First-principles data

At the r2SCAN level, Rb2KF3 (Immm) shows an energy above the ground-state hull of 6 meV per atom, an E_coh of 3.71 eV/atom and a crystallographic density D_x of 3.49 g/cc.

At the r2SCAN level, AcTiO3Cl (C2/m) shows an energy above the ground-state hull of 37 meV per atom, an E_coh of 6.39 eV/atom, a crystallographic density D_x of 5.62 g/cc and an E_form (SOC) of -3.387 eV/atom.

At the r2SCAN level, Cs2As2OF10 (P2_1/m) shows a Cs-site V_zz of 2.60 ×10²¹ V/m², a cesium electric field gradient (EFG) asymmetry parameter of 0.66, an absolute value of the nuclear quadrupole coupling constant of cesium of 0.216 MHz, a highest Cs NQR frequency of 0.044 MHz, an O-site V_zz of 16.0 ×10²¹ V/m² and an oxygen electric field gradient (EFG) asymmetry parameter of 0.60.

According to HSE06, the point defect V_Ta in Sr2TaN3 (C2/c) has a (3+/+) charge transition level above the VBM of 1.22 eV, a (3+/+) charge transition level below the CBM of 2.29 eV, a (+/0) charge transition level above the VBM of 1.79 eV, a (+/0) charge transition level below the CBM of 1.72 eV, a (0/-) charge transition level above the VBM of 2.64 eV and a (0/-) charge transition level below the CBM of 0.87 eV.

At the PBEsol level, VWGe (P4/nmm) shows an E_f of -0.01 eV/atom.

At the PBEsol level, MgZn3SeSTe2 (Pm) shows an electron band mass of 0.12 m_0.

According to r²SCAN+rVV10, KTl2PaBr8 (P2/m) has an E_f of -1.39 eV/atom.

According to PBEsol, TaNi5 (P-62m) (-4.5% [0001] uniaxial strain, lateral dimensions fixed) has a lowest ω_opt(Γ) (< 0 if imaginary) of 162.8 1/cm.